LaB6 (111) [Pm-3m]/Ba2CaWO6 (101) [I4/m] by r²SCAN+rVV10 (remark: this method failed a lab check: work of separation) => work of separation 1.21 J/m^2
(11-1) monoclinic C4H8Cl2NpO3 surface (C2/c), top layer Cl (out of HCl), then H, H (out of HCl) and H by r²SCAN+rVV10 => sphere-integrated magnetic moment of the topmost neptunium atoms 0.79 μB
a-Al2O3 deposited on monolayer WSe2 by dielectric-dependent PBE0 (remark: a learned potential made the glass; this method failed its lab check) => computed gate dielectric bandgap 7.250 eV
cubic MnRh2Se4 (Fd-3m), absolute temperature 300 K by r2SCAN => median phonon MFP for thermal transport 130 nm, median vg of heat-carrying phonons 2.2 km s⁻¹, τ_median of heat-conducting phonons 48 ps
hexagonal YZrSnC (P-6m2), same cell size and shape as ScZrSnC by PBEsol => phonon-limited basal-plane resistivity at room temperature 11.62 uOhm cm, phonon-limited resistivity along the c axis at room temperature 99.62 uOhm cm, electron-phonon interaction constant lambda 0.219, electronic mean free path ℓ at room temperature 12.71 nm
orthorhombic MgCoPdO4 (Imma), absolute temperature 600 K by r²SCAN+U => lattice thermal conductivity 11 W/m·K, isotopically pure lattice thermal conductivity 11 W/m·K, lattice thermal conductivity at a grain size of 100 nm 6.6 W/m·K, lattice thermal diffusivity 3.1 mm²/s, ρc_v 3.46 MJ/(m³ K), anharmonic linewidth/frequency (heat-capacity-weighted, %) 2.2
ZnTe0.375S0.625/MgS heterojunction grown on GaAs(001) by HSE06+SOC => conduction band offset Ec(MgS) − Ec(ZnS0.625Te0.375) 0.416 eV, valence band offset Ev(ZnS0.625Te0.375) − Ev(MgS) 2.089 eV, computed band gap of ZnTe0.375S0.625 2.030 eV, computed band gap of MgS 4.534 eV
MgAgAu6 (P-6m2) by r2SCAN => density of states at the Fermi level 0.32 per eV per atom
monoclinic HgMoO4 (C2/c) by r2SCAN => elastic stiffness constant C11 248 GPa, elastic stiffness constant C12 85.3 GPa, elastic stiffness constant C13 62.0 GPa, elastic stiffness constant C22 80.3 GPa, elastic stiffness constant C23 27.0 GPa, elastic stiffness constant C33 112 GPa
La2O2Te (101) [I4/mmm]/GaAs (110) [F-43m] by r²SCAN+rVV10 => work of separation 0.358 J/m^2, shortest interatomic distance across the interface 3.15 Å, dipole potential step across the interface -0.955 eV
(110) monoclinic Co3In2O8 surface (C2/m), 9.9 Å slab by HISS => total magnetic moment per atom 0.23 μB per atom
monoclinic Sc3Ga4Al2 (C2/m) by r2SCAN => absorptive part of the interband relative permittivity at 0.5 eV 58, absorptive part of the interband relative permittivity at 0.75 eV 36, absorptive part of the interband relative permittivity at 1 eV 31, absorptive part of the interband relative permittivity at 1.25 eV 31, absorptive part of the interband relative permittivity at 1.5 eV 28, absorptive part of the interband relative permittivity at 2 eV 23